First-principles data

According to r2SCAN+U, CrMgTl₂F₆ (#139) has a magnitude of the Cr spin magnetic moment with spin-orbit coupling of 3.14 μ_B and a total ms (with SOC) of 4.00 μB per formula unit. According to HSE06+D3, InSb₃S₂Te₄ (#6) ((001)-plane biaxial strain: -1%) has a calculated Eg^dir of 1.044 eV, an E(ε) − E(0) of 1.475 meV/atom and a direction-averaged in-plane stress σip (positive for tension) of -0.760 GPa. According to r²SCAN, La2Fe6Co6P7 (P-6) has a saturation magnetic polarisation Js of 0.16 T and a DOS spin polarization at EF of 79 %. At the PBEsol level, Heusler YAu2In (Fm-3m) shows a minimum optical phonon frequency ω_min at the Γ point (imaginary modes negative) of 68.90 cm-1, an electron-phonon coupling strength λ of 0.694 and an electron mean free path (EMFP) at 300 K of 6.020 nm. At the r²SCAN level, In₃Mg₂Sr₂ (#63) shows a density of states at the Fermi level of 0.56 per eV per atom. According to HSE06+SOC, Sc₂Ba₃S₆ (#139) has an a-axis Seebeck coefficient αa (undoped, T = 900 K) of 195 μV/K. At the HSE12 level, the (110) facet of In₂AuPd (#123) (7.0 Å thick) shows a calculated bandgap of 0.00 eV. At the PBEsol+D3 level, LiInO2 (R-3m) (remark: doubtful) shows a hole effective mass mh* harmonically averaged over directions of 1.095 m_0. At the r2SCAN+rVV10 level, face-centered cubic Al (111) deposited on rhombohedral Al₂O₃ (0001) (remark: this method failed a lab check: work of separation) shows an ideal work of separation of 1.05 J/m². At the HSE06 level, Cu_Sn in D019 SnTi₃ (#194) (on 1 of 6 sublattice sites) shows a substitution energy E_sub of 1.56 eV. At the PBEsol level, Cr₃MoNbC₂ (#8) (ε_[001] = +2%, uniaxial) shows an E(ε) − E(0) of 2.485 meV/atom and a uniaxial stress (tension positive) of 3.963 GPa. At the r²SCAN level, Cd₂Mg₂S₃Se (#156) shows a minimum optical phonon frequency ω_min at the Γ point (imaginary modes negative) of 33.55 cm-1.